Computed values

| compound | symmetry | functional | result |
|---|---|---|---|
| hexagonal RhSnTb | No. 189 | r2SCAN | plasma frequency 3.33 eV; rms Fermi velocity 3.60 ×10⁵ m/s; resistivity times mean free path 18.8 ×10⁻¹⁶ Ω m²; lowest plasma frequency 2.76 eV; highest plasma frequency 4.24 eV; resistivity times mean free path along best axis 11.9 ×10⁻¹⁶ Ω m² |
| orthorhombic BiO₅Rh₂ | No. 62 | r2SCAN | plasma frequency 1.87 eV; rms Fermi velocity 2.14 ×10⁵ m/s; resistivity times mean free path 32.6 ×10⁻¹⁶ Ω m²; lowest plasma frequency 1.18 eV; highest plasma frequency 2.50 eV; resistivity times mean free path along best axis 20.3 ×10⁻¹⁶ Ω m² |
| VMn2Pd6 | Fmmm | r2SCAN | plasma frequency 3.36 eV; rms Fermi velocity 4.46 ×10⁵ m/s; resistivity times mean free path 22.5 ×10⁻¹⁶ Ω m²; lowest plasma frequency 2.16 eV; highest plasma frequency 4.06 eV; resistivity times mean free path along best axis 15.8 ×10⁻¹⁶ Ω m² |
| Bi2CuSnSe5 | Cmc21 | r²SCAN+rVV10 | plasma frequency 1.83 eV; rms Fermi velocity 3.43 ×10⁵ m/s; resistivity times mean free path 52.5 ×10⁻¹⁶ Ω m²; lowest plasma frequency 1.67 eV; highest plasma frequency 1.96 eV; resistivity times mean free path along best axis 47.9 ×10⁻¹⁶ Ω m² |
| tetragonal FrInPb | No. 129 | r2SCAN | plasma frequency 3.04 eV; rms Fermi velocity 6.88 ×10⁵ m/s; resistivity times mean free path 40.7 ×10⁻¹⁶ Ω m²; lowest plasma frequency 0.85 eV; highest plasma frequency 3.67 eV; resistivity times mean free path along best axis 28.3 ×10⁻¹⁶ Ω m² |
| hexagonal Hf₆Ti₂Zr | No. 191 | r2SCAN | plasma frequency 2.79 eV; rms Fermi velocity 2.99 ×10⁵ m/s; resistivity times mean free path 20.3 ×10⁻¹⁶ Ω m²; lowest plasma frequency 2.51 eV; highest plasma frequency 2.92 eV; resistivity times mean free path along best axis 18.4 ×10⁻¹⁶ Ω m² |
| monoclinic Ag₂La₂Y | No. 11 | r2SCAN | plasma frequency 2.62 eV; rms Fermi velocity 2.85 ×10⁵ m/s; resistivity times mean free path 22.1 ×10⁻¹⁶ Ω m²; lowest plasma frequency 2.35 eV; highest plasma frequency 2.83 eV; resistivity times mean free path along best axis 19.6 ×10⁻¹⁶ Ω m² |
| tetragonal Pd₇ScSi₂ | No. 139 | r2SCAN | plasma frequency 4.04 eV; rms Fermi velocity 6.04 ×10⁵ m/s; resistivity times mean free path 19.6 ×10⁻¹⁶ Ω m²; lowest plasma frequency 3.76 eV; highest plasma frequency 4.17 eV; resistivity times mean free path along best axis 18.6 ×10⁻¹⁶ Ω m² |
| orthorhombic BiInSnSr | No. 47 | r²SCAN+rVV10 | plasma frequency 6.35 eV; rms Fermi velocity 10.3 ×10⁵ m/s; resistivity times mean free path 13.4 ×10⁻¹⁶ Ω m²; lowest plasma frequency 5.16 eV; highest plasma frequency 7.00 eV; resistivity times mean free path along best axis 11.8 ×10⁻¹⁶ Ω m² |
| tetragonal Ge₂IrNiY | No. 119 | r2SCAN | plasma frequency 3.76 eV; rms Fermi velocity 5.61 ×10⁵ m/s; resistivity times mean free path 20.8 ×10⁻¹⁶ Ω m²; lowest plasma frequency 3.20 eV; highest plasma frequency 4.67 eV; resistivity times mean free path along best axis 14.4 ×10⁻¹⁶ Ω m² |
| hexagonal C₂GaIrV₄ | No. 187 | r2SCAN | plasma frequency 3.39 eV; rms Fermi velocity 3.18 ×10⁵ m/s; resistivity times mean free path 14.6 ×10⁻¹⁶ Ω m²; lowest plasma frequency 1.96 eV; highest plasma frequency 3.91 eV; resistivity times mean free path along best axis 11.4 ×10⁻¹⁶ Ω m² |
| orthorhombic GePdTb | No. 44 | r2SCAN | plasma frequency 2.91 eV; rms Fermi velocity 4.03 ×10⁵ m/s; resistivity times mean free path 28.4 ×10⁻¹⁶ Ω m²; lowest plasma frequency 1.98 eV; highest plasma frequency 3.80 eV; resistivity times mean free path along best axis 15.5 ×10⁻¹⁶ Ω m² |
| tetragonal Cr₄Nb₅Ru | No. 123 | r2SCAN | plasma frequency 5.23 eV; rms Fermi velocity 4.90 ×10⁵ m/s; resistivity times mean free path 9.77 ×10⁻¹⁶ Ω m²; lowest plasma frequency 4.31 eV; highest plasma frequency 5.63 eV; resistivity times mean free path along best axis 8.26 ×10⁻¹⁶ Ω m² |
| monoclinic PdSi₃Y₃ | No. 12 | r2SCAN | plasma frequency 2.33 eV; rms Fermi velocity 3.12 ×10⁵ m/s; resistivity times mean free path 30.2 ×10⁻¹⁶ Ω m²; lowest plasma frequency 2.02 eV; highest plasma frequency 2.77 eV; resistivity times mean free path along best axis 21.9 ×10⁻¹⁶ Ω m² |
| Mg3Pd12In | P4/mmm | r2SCAN | plasma frequency 4.45 eV; rms Fermi velocity 3.78 ×10⁵ m/s; resistivity times mean free path 11.7 ×10⁻¹⁶ Ω m²; lowest plasma frequency 3.95 eV; highest plasma frequency 4.69 eV; resistivity times mean free path along best axis 10.6 ×10⁻¹⁶ Ω m² |
| monoclinic Gd₈O₈Sn₃ | No. 12 | r2SCAN | plasma frequency 2.94 eV; rms Fermi velocity 11.1 ×10⁵ m/s; resistivity times mean free path 63.2 ×10⁻¹⁶ Ω m²; lowest plasma frequency 0.23 eV; highest plasma frequency 5.07 eV; resistivity times mean free path along best axis 21.3 ×10⁻¹⁶ Ω m² |
| cubic Co₅Nb | No. 216 | r2SCAN | plasma frequency 3.08 eV; rms Fermi velocity 2.20 ×10⁵ m/s; resistivity times mean free path 14.7 ×10⁻¹⁶ Ω m²; spin polarisation of current 55 % |
| L12 trititanium aluminide | No. 221 | r2SCAN | plasma frequency 2.79 eV; rms Fermi velocity 2.26 ×10⁵ m/s |
| CaMgAg4Zn2 | R-3m | r2SCAN | plasma frequency 6.79 eV; rms Fermi velocity 10.4 ×10⁵ m/s; resistivity times mean free path 11.6 ×10⁻¹⁶ Ω m²; lowest plasma frequency 5.89 eV; highest plasma frequency 7.20 eV; resistivity times mean free path along best axis 10.4 ×10⁻¹⁶ Ω m² |
| tetragonal CoRu₂Zr₃ | No. 123 | r2SCAN | plasma frequency 4.26 eV; rms Fermi velocity 5.07 ×10⁵ m/s; resistivity times mean free path 15.2 ×10⁻¹⁶ Ω m²; lowest plasma frequency 4.04 eV; highest plasma frequency 4.37 eV; resistivity times mean free path along best axis 15.0 ×10⁻¹⁶ Ω m² |
| Ti2NbAuC | P4/mmm | r2SCAN | plasma frequency 2.81 eV; rms Fermi velocity 2.33 ×10⁵ m/s; resistivity times mean free path 17.7 ×10⁻¹⁶ Ω m²; lowest plasma frequency 2.56 eV; highest plasma frequency 3.25 eV; resistivity times mean free path along best axis 15.4 ×10⁻¹⁶ Ω m² |
| rhombohedral AgBaIn₂ | No. 166 | r2SCAN | plasma frequency 4.11 eV; rms Fermi velocity 5.63 ×10⁵ m/s; resistivity times mean free path 19.7 ×10⁻¹⁶ Ω m²; lowest plasma frequency 2.28 eV; highest plasma frequency 4.77 eV; resistivity times mean free path along best axis 15.4 ×10⁻¹⁶ Ω m² |
| cubic Laves phase EuPd₂ | - | r2SCAN | plasma frequency 2.61 eV; rms Fermi velocity 3.07 ×10⁵ m/s; resistivity times mean free path 27.3 ×10⁻¹⁶ Ω m²; spin polarisation of current 26 % |
| tetragonal Mo₅Sb₄ | No. 87 | r2SCAN | plasma frequency 2.74 eV; rms Fermi velocity 3.25 ×10⁵ m/s; resistivity times mean free path 22.2 ×10⁻¹⁶ Ω m²; lowest plasma frequency 2.21 eV; highest plasma frequency 3.57 eV; resistivity times mean free path along best axis 13.4 ×10⁻¹⁶ Ω m² |